DFT results

formula & symmetry & case & functional & result \\
\hline
monoclinic CoPdCl4 (cobalt palladium chloride) & C2/c & - & r2SCAN+U+rVV10 & shortest Pd–Cl distance 2.30 angstrom; shortest Co–Cl distance 2.36 angstrom \\
monoclinic Pd-Cu-Au compound Pd5Cu2Au5 & C2/m & - & r2SCAN meta-GGA & mean net atomic charge of Pd from Bader analysis 0.01 e; mean net atomic charge of Cu from Bader analysis 0.37 e; mean net atomic charge of Au from Bader analysis -0.16 e \\
trigonal Pt3SSe3Te2 & P3m1 & - & rev-vdW-DF2 & min. optical phonon freq. at Γ (imag. as negative) 20.05 cm⁻¹ \\
Tl3Mn2PdCl9 & P-3m1 & - & r2SCAN+U+rVV10 shifted to the HSE06 gap & long-wavelength index of refraction 2.14; high-frequency dielectric constant ε∞ 4.58; index of refraction at 589 nm 2.33; Δn(λ → ∞) 0.019; birefringence at a wavelength of 589 nm 0.072; direct absorption onset at α = 1 μm⁻¹ 2.40 eV \\
(NixZn1−x)2P2O7 (x = 0.75) & C2/m & disordered solid solution & r2SCAN+U & average Ni–O nearest-neighbor distance 2.04 angstrom; average Zn–O nearest-neighbor distance 2.03 angstrom \\
hexagonal Ti-Ag-Bi compound Ti6AgBi2 & P-62m & - & r2SCAN meta-GGA & Drude plasma energy ħΩ_p 2.37 eV; RMS Fermi velocity 2.34 ×10⁵ m/s; λ × ρ0 21.2 ×10⁻¹⁶ Ω m²; minimum plasma frequency 1.03 eV; ωp,max 3.83 eV; best-axis ρλ 8.28 ×10⁻¹⁶ Ω m² \\
TeSO4 & Cc & - & r2SCAN meta-GGA & maximum Pockels coefficient r_max 27.4 pm/V; maximum n³r 246 pm/V; highest n³r normalized by the relative permittivity in the field direction 13.0 pm/V \\
CaIrSn2 & Cmcm & - & r2SCAN meta-GGA & relative increase in electrical resistivity with temperature at 300 K 0.35 % per K; 77 K resistivity 3.9 micro-ohm cm; 300 K resistivity of a 8 nm line along the most conductive of the three axes 31 micro-ohm cm; 300 K current-weighted mean free path of conduction electrons 10 nm; Drude relaxation time at 300 K 14 fs; electron thermal conductivity ke at 300 K (WF law) 34 W/mK \\